formula & symmetry & theory & result \\
\hline
La4Pd2Ag5 & P2/m, no. 10 & HISS & density of states within about 0.4 eV of the Fermi level 0.552 states/eV per atom \\
interface of InP1−xSbx (x = 0.125) with InAs1−xPx (x = 0.5625) on InP0.875Sb0.125(001) & - & HSE06 + spin-orbit coupling & electron barrier from the first layer into the second -0.101 eV; hole barrier from the first layer into the second 0.065 eV; computed first layer's gap 0.915 eV; computed second layer's gap 0.879 eV \\
LuMg(111) (Pm-3m)/TiTe2(0001) (P-3m1) & - & r²SCAN+rVV10 & work of separation 1.59 J/m²; shortest distance across 2.82 Å; contact potential -2.12 eV \\
Na3AuSe2 & R-3c, no. 167 & DFT (PBEsol) & elastic constant C13 15.68 GPa; elastic constant C33 64.77 GPa; elastic constant C44 11.55 GPa; Poisson's ratio (Hill average) 0.298; longitudinal speed of sound in a polycrystal 3.006 km/s; transverse speed of sound in a polycrystal 1.611 km/s \\